Simulation summary

tetragonal NaLiTeO4 (I-4), +1.6% axial strain in the [110] direction / PET-OMAD-S (machine-learned potential) / wavenumber of the lowest-lying optical phonon at the Brillouin zone centre (negative if imaginary): 137.9 cm-1
SrCaRh3Zn (R3m) / rev-vdW-DF2 / electronic DOS in a window of about ±0.4 eV centered on the Fermi energy: 0.888 states/eV per atom
orthorhombic BaSbAs (Amm2) / r2SCAN+rVV10 / unscreened free-carrier plasma energy ħω_p: 2.80 eV / lowest bare plasma energy over all polarisations: 0.81 eV / energy of the lowest plasmon mode: 12.05 eV / localised surface plasmon Q factor (−ε1/ε2) for 633 nm light: 0.26 / opaque-surface solar absorptance α_sol: 52 % / visible light transmission (VLT) through a 10 nm film: 47 %
orthorhombic GeSe (100)/cubic MgO (100) stack / r2SCAN+rVV10 / work of separation W_sep: 0.461 J m-2 / shortest nearest-neighbour distance across the interface: 3.00 Å / interfacial dipole: 0.0170 eV
trigonal NaAg2TlSe2 (P-3m1) / r²SCAN / volume per atom: 24.3 Å^3/atom
trigonal Al2CrF9 (P-3m1) / HSE / computed electronic band gap: 5.77 eV
monoclinic KBaB5O9 (P21/c), at T = 600 K / r²SCAN / median free path of the heat carriers: 3.0 nm / median vg of heat-carrying phonons: 2.0 km s⁻¹ / median τ of heat-carrying phonons: 1.7 ps
tetragonal LiCaAs (P4/nmm) / MS-B86bl / ΔHf: -0.72 eV per atom